{"formula": "orthorhombic Ca₂AgZn", "sg": "#38", "xc": "r2SCAN", "permittivity at 633 nm (ε1)": -10, "permittivity at 633 nm (ε2)": 8.4}
{"formula": "CaLaFeWO6", "sg": "P1", "xc": "r2SCAN+U", "energy above hull [meV/atom]": 51, "density [g/cm³]": 6.84}
{"formula": "tetragonal BaS₃", "sg": "#113", "case": "hydrogen at an interstitial site, under the most favorable growth conditions for the defect", "xc": "r2SCAN+rVV10 with HSE06 band edges", "formation energy with Fermi level in mid gap [eV]": 1.40}
{"formula": "Sc2MgIr4In", "sg": "P4/mmm", "xc": "PBEsol with spin–orbit coupling", "phonon-limited resistivity at 300 K [μΩ cm]": 7.9}
{"formula": "rhombohedral Mg₂Cd₃S₅", "sg": "#160", "case": "+1.5% isotropic strain within the (0001) plane", "xc": "r2SCAN", "lowest optical phonon at the zone centre (negative if imaginary) [cm⁻¹]": 32.63, "mean electronic relative permittivity": 4.723, "long-wavelength refractive index (mean over directions)": 2.173, "birefringence (extraordinary less ordinary index)": -0.035}
{"formula": "Ba2TiNbS6", "sg": "R-3m", "xc": "r2SCAN", "energy above hull [meV/atom]": 27, "cohesive energy [eV/atom]": 5.13, "density [g/cm³]": 4.34}
{"formula": "TlNbO(P2O7)", "sg": "P21/c", "xc": "r2SCAN", "distance to the next valence band [eV]": 0.00}
{"formula": "NaZnSb", "sg": "P4/nmm", "xc": "r2SCAN", "states at Fermi level with spin-orbit coupling [per eV per atom]": 0.08}
{"formula": "Zr3Ni2PdZn3", "sg": "P-62m", "xc": "r2SCAN", "bulk modulus [GPa]": 143}
{"formula": "Ca2MnSe3", "sg": "Cmcm", "xc": "r2SCAN+rVV10", "nearest neighbours (Mn–Se) [Å]": 2.48, "nearest neighbours (Ca–Se) [Å]": 2.92}
{"formula": "NaNiF3", "sg": "Pnma", "case": "(010) surface, ending in F over Ni, from the bulk band edges", "xc": "r2SCAN+U", "surface electron affinity [eV]": 2.19}
{"formula": "orthorhombic MgSnN₂", "sg": "#33", "case": "nitrogen vacancy defect, crystallographic site 4a located at 0.09, 0.13, 0.38", "xc": "r2SCAN with HSE06 band edges", "transition level above valence band (+2/+1) [eV]": 0.20, "transition level below conduction band (+2/+1) [eV]": 2.08, "transition level above valence band (+1/0) [eV]": 2.19, "transition level below conduction band (+1/0) [eV]": 0.08}
{"formula": "amorphous Sb19As12Te38Se31", "xc": "r2SCAN+rVV10", "remark": "a learned potential made the glass", "mean Born charge (As) [e]": 1.45, "mean Born charge (Sb) [e]": 3.51, "mean Born charge (Se) [e]": -2.05, "mean Born charge (Te) [e]": -0.55}
{"formula": "tetragonal Ba₂CuAuO₄", "sg": "#123", "xc": "r2SCAN", "nearest neighbours (Cu–O) [Å]": 1.91, "nearest neighbours (Au–O) [Å]": 1.97, "nearest neighbours (Ba–O) [Å]": 2.77}
{"formula": "rhombohedral Al₂CS", "sg": "#166", "xc": "r2SCAN", "density [g/cm³]": 2.56, "energy above competing phases [meV/atom]": -31, "cohesive energy [eV/atom]": 5.16}
{"formula": "Re(0001)–ML ZrS₂ interface", "xc": "r2SCAN+rVV10", "unrelaxed work of separation [J/m²]": 1.684, "spacing [Å]": 2.163, "work function of the contact [eV]": 4.985}
{"formula": "monoclinic ScLaSe₃", "sg": "#11", "xc": "r2SCAN", "bulk modulus [GPa]": 49}
{"formula": "hexagonal HfZrAsP", "sg": "#187", "xc": "LDA", "density of states within about 0.2 eV of the Fermi level [states/eV per atom]": 0.264}
{"formula": "cubic MnAlCr₄S₈", "sg": "#216", "xc": "r2SCAN", "permittivity at 633 nm (ε1)": 9.0, "permittivity at 633 nm (ε2)": 2.5}
{"formula": "tetragonal Ba₂LuUO₆", "sg": "#87", "xc": "HSE06", "sizes of the largest moments within atomic spheres (U) [μB]": 0.88}
{"formula": "hexagonal CaLaPt₈Ga₂", "sg": "#191", "xc": "r2SCAN", "width of hyperbolic range [eV]": 0.00, "mean interband ε2 from 800 to 2500 nm": 42}
{"formula": "monoclinic Re₂NS₂Cl₁₁", "sg": "#15", "xc": "r2SCAN+rVV10 shifted to the HSE06 gap", "refractive index at 589 nm (along b)": 2.23, "refractive index at 589 nm (at 25° from c)": 2.43, "refractive index at 589 nm (at 42° from a)": 2.70}
{"formula": "monoclinic Ag₂Ga₂Te₃Se", "sg": "#5", "case": "fluorine dopant on a selenium site", "xc": "r2SCAN+rVV10 with HSE06 band edges", "transition level above valence band (+1/-1) [eV]": 0.72, "transition level below conduction band (+1/-1) [eV]": 0.53}
{"formula": "hexagonal Ba₃Pt₂ZrO₉", "sg": "#194", "case": "holes", "xc": "r2SCAN with spin–orbit coupling", "Seebeck coefficient at 300 K (doping 1e+18 per cm³) [μV/K]": 713, "Seebeck coefficient at 300 K (doping 1e+19 per cm³) [μV/K]": 515, "Seebeck coefficient at 300 K (doping 1e+20 per cm³) [μV/K]": 317}
{"formula": "CaMnGe3", "sg": "P63/mmc", "xc": "r2SCAN", "magnetisation [T]": 0.32, "spin polarisation at Fermi level [%]": 36}
{"formula": "triclinic C₁₅H₁₂N₂O₆", "sg": "#2", "xc": "r2SCAN+rVV10 shifted to the HSE06 gap", "refractive index at 589 nm (at 53° from b)": 1.62, "refractive index at 589 nm (at 33° from c)": 1.89, "refractive index at 589 nm (at 24° from a)": 1.89}
{"formula": "orthorhombic Sc₃Ni₄Zn₄", "sg": "#71", "xc": "r2SCAN", "absorption of a small sphere in water (400 to 700 nm) [μm²/μm³]": 17, "absorption of a small sphere in water (700 to 1350 nm) [μm²/μm³]": 4.1}
{"formula": "monoclinic NiRh₃Ge₄", "sg": "#6", "xc": "r2SCAN", "states at the Fermi level per eV per atom of its element (Ni 3d)": 0.25, "states at the Fermi level per eV per atom of its element (Rh 4d)": 0.36, "states at the Fermi level per eV per atom of its element (Ge 4s)": 0.029, "states at the Fermi level per eV per atom of its element (Ge 4p)": 0.21}
{"formula": "orthorhombic SrCaLa₄O₈", "sg": "#38", "xc": "SevenNet-l3i5 (machine-learned potential)", "lowest optical phonon at the zone centre (negative if imaginary) [cm⁻¹]": -65.50}
{"formula": "Se2O5", "sg": "P21/c", "case": "holes", "xc": "HSE06 with spin–orbit coupling", "Seebeck coefficient at 600 K (doping 1e+18 per cm³) [μV/K]": 705, "Seebeck coefficient at 600 K (doping 1e+19 per cm³) [μV/K]": 507, "Seebeck coefficient at 600 K (doping 1e+20 per cm³) [μV/K]": 311, "Seebeck coefficient at 600 K (doping 1e+21 per cm³) [μV/K]": 135}
{"formula": "rhombohedral FrCrSe₂", "sg": "#166", "xc": "PBEsol", "elastic Debye temperature [K]": 227.5}
{"formula": "RuAl2", "sg": "I4/mmm", "case": "As substituting for Al, 1 in 18", "xc": "r2SCAN+rVV10", "calculated gap between filled and empty levels [eV]": 0.000}